Formula, Symmetry, Theory, Remark, Electronic part of the thermal conductivity at 300 K derived from the electrical resistivity via the W–F law [W/mK], B/G, Longitudinal wave velocity [km s⁻¹], Transverse wave speed c_T [km s⁻¹], Average sound velocity [km s⁻¹], Characteristic Debye temperature Θ [K], "κ_L,min [W/mK]"
Al4GaAu3La2, "P-4m2, No. 115", r2SCAN, "metallic, and in good metals electrons carry most of the heat", 38, 2.19, 4.34, 2.31, 2.59, 281, 0.66